Compound; Space group; Case; Functional; Remark; Result
cubic Al1 O3 Sr1; Pm3̄m, #221; -; r²SCAN; -; lowest optical phonon at the zone centre (negative if imaginary) 205.3 cm⁻¹
trigonal Sc3 Se1 Te2; P3̄m1, #164; -; PBEsol; -; lowest optical phonon at the zone centre (negative if imaginary) 98.19 cm⁻¹
β-MoB; Cmcm, #63; (010) biaxial strain, ε_∥ = +1%, ε_⊥ = 0; PET-OMat-S (machine-learned potential); -; lowest optical phonon at the zone centre (negative if imaginary) 198.4 cm⁻¹
tetragonal Ag2 Ta3; I4/mmm, #139; -; EAM (force field); doubtful: it relaxed to a cell whose proportions differ from the given one's by over 8%; lowest optical phonon at the zone centre (negative if imaginary) 85.30 cm⁻¹
rhombohedral Ge2 La2 Se1; R3̄m, #166; -; HSE06; -; lowest optical phonon at the zone centre (negative if imaginary) 88.16 cm⁻¹
GeSb3; R-3m; -; PBEsol; -; lowest optical phonon at the zone centre (negative if imaginary) 36.74 cm⁻¹
Au2CuZn; P4/mmm; -; SOGGA; -; lowest optical phonon at the zone centre (negative if imaginary) 78.79 cm⁻¹
monoclinic Ba1 Cu1 Sc1 Se3; P2₁/m, #11; -; PBEsol; -; "lowest optical phonon at the zone centre (negative if imaginary) 49.06 cm⁻¹; mean lattice thermal conductivity at 300 K 1.996 W/(m K); mean lattice thermal conductivity at 300 K with a single isotope of each element 2.008 W/(m K)"
Rb2PbF2Cl2; I4/mmm; -; HSE06; -; lowest optical phonon at the zone centre (negative if imaginary) -45.03 cm⁻¹
monoclinic Mg1 S2 Se2 Zn3; Pm, #6; -; PBEsol; -; lowest optical phonon at the zone centre (negative if imaginary) 54.49 cm⁻¹
cubic Co1 Fe4 Rh1; F4̄3m, #216; -; HSE06; -; lowest optical phonon at the zone centre (negative if imaginary) 59.38 cm⁻¹
tetragonal Ba3 Be1 N2 O1; P4/mmm, #123; -; PBEsol; -; lowest optical phonon at the zone centre (negative if imaginary) -40.82 cm⁻¹